{"formula": "monoclinic SrPt₂GaSn", "sg": "No. 11", "xc": "r2SCAN", "distance to the convex hull [meV/atom]": 24, "cohesive energy Ec [eV per atom]": 4.73, "electronic DOS g(EF) [per eV per atom]": 0.55, "bare electronic specific heat coefficient γ [mJ/(mol K²)]": 6.45, "calculated density [g/cm3]": 10.2, "formation energy with SOC [eV per atom]": -0.845}
{"formula": "Ce2Ni3BeSi4", "sg": "P-4m2", "xc": "r2SCAN", "distance to the convex hull [meV/atom]": 11, "cohesive energy Ec [eV per atom]": 5.19, "electronic DOS g(EF) [per eV per atom]": 0.51, "bare electronic specific heat coefficient γ [mJ/(mol K²)]": 12.1, "calculated density [g/cm3]": 6.37}